{"compound": "quadruple perovskite Cu3Mn4ThO12", "method": "HSE06", "largest unsigned sphere-projected magnetic moment among manganese sites [Bohr magnetons]": 3.15, "largest unsigned sphere-projected magnetic moment among copper sites [Bohr magnetons]": 0.72}
{"compound": "FeTi2O5", "space_group": "C2/c", "method": "HSE06", "largest unsigned sphere-projected magnetic moment among iron sites [Bohr magnetons]": 3.48}
{"compound": "KBaCrCl6", "space_group": "P-31c", "method": "HSE06", "largest unsigned sphere-projected magnetic moment among chromium sites [Bohr magnetons]": 2.77}
{"compound": "PbNbF6", "space_group": "C2/m", "method": "HSE06", "largest unsigned sphere-projected magnetic moment among niobium sites [Bohr magnetons]": 0.49}
{"compound": "Fe6Ti4O15", "space_group": "P-1", "method": "HSE06", "largest unsigned sphere-projected magnetic moment among iron sites [Bohr magnetons]": 3.96, "largest unsigned sphere-projected magnetic moment among oxygen sites [Bohr magnetons]": 0.12}
{"compound": "Fr2LaF6", "space_group": "P-62m", "method": "HSE06", "largest unsigned sphere-projected magnetic moment among fluorine sites [Bohr magnetons]": 0.22}
{"compound": "MnO(SO4)", "space_group": "P-1", "method": "HSE06", "largest unsigned sphere-projected magnetic moment among manganese sites [Bohr magnetons]": 3.01, "largest unsigned sphere-projected magnetic moment among oxygen sites [Bohr magnetons]": 0.27}
{"compound": "RaN2", "space_group": "C2/c", "method": "HSE06", "largest unsigned sphere-projected magnetic moment among nitrogen sites [Bohr magnetons]": 0.26}
{"compound": "TbCrO3", "space_group": "Pnma", "lab value": "ordered moment 2.85 μB (for Cr, 4.2 K)", "method": "HSE06", "remark": "4f moments left out", "largest unsigned sphere-projected magnetic moment among chromium sites [Bohr magnetons]": 2.41}
{"compound": "CsMn(PO4)2", "space_group": "C2/m", "method": "HSE06", "largest unsigned sphere-projected magnetic moment among manganese sites [Bohr magnetons]": 2.59, "largest unsigned sphere-projected magnetic moment among oxygen sites [Bohr magnetons]": 0.19}
{"compound": "Cs2Cu(SeO3)2", "space_group": "C2/m", "method": "HSE06", "largest unsigned sphere-projected magnetic moment among copper sites [Bohr magnetons]": 0.72}
{"compound": "Ca2Mn2O5", "space_group": "Cm", "method": "HSE06", "largest unsigned sphere-projected magnetic moment among manganese sites [Bohr magnetons]": 3.91}
{"compound": "Na2MgRh2O6", "space_group": "C2/m", "method": "HSE06", "largest unsigned sphere-projected magnetic moment among rhodium sites [Bohr magnetons]": 0.62, "largest unsigned sphere-projected magnetic moment among oxygen sites [Bohr magnetons]": 0.13}